| crystal | space group | method | result |
|---|---|---|---|
| Ba2ZrSnO6 | P4/mmm | DFT-PBEsol | volume of the unit cell (Z = 1) 143.6 Å³ |
| WTe2 | Pa-3, cubic | rVV10 | volume of the conventional unit cell 310.3 Å³; number of atoms in the cell 12 |
| ThCrB4 | Pbam, orthorhombic | DFT-r2SCAN | cell volume (Z = 4) 258.0 Å³; volume per atom 10.75 Å³ |
| SrSI | C2/m | r2SCAN+rVV10 | volume of the unit cell (12 atoms) 426.7 Å³ |
| KAs4O6I | P6/mmm, hexagonal | SevenNet-l3i5 (machine-learned potential) | volume of the conventional unit cell 240.2 Å³; number of atoms in the cell 12 |
| CoAsO4 | C2/m, monoclinic | HSE06+D3(BJ) | unit-cell volume (12 atoms) 120.8 Å³ |
| PaSe2Cl | Pm | optB86b-vdW | volume of the conventional unit cell (Z = 2) 201.6 Å³ |
| Hf3Pd5 | P4/mmm, tetragonal | DFT-PBEsol | unit cell volume (8 atoms) 134.6 Å³; volume per atom 16.83 Å³ |
| CuAl2-type NiZr2 | - | MS-PBEl | cell volume V 218.3 Å³; number of formula units Z 4 |
| BaY4Ge3Si2O17 | P21/m | DFT-HSE06 | volume of the unit cell 756.0 Å³; number of formula units Z 2; volume per atom 14.00 Å³ |
| AgHfIrS4 | Ima2, orthorhombic | r2SCAN+rVV10 | unit cell volume (Z = 4) 547.1 Å³ |
| SbB3N4 | Imm2, orthorhombic | r2SCAN+D3(BJ) | cell volume 210.4 Å³; number of atoms in the cell 16 |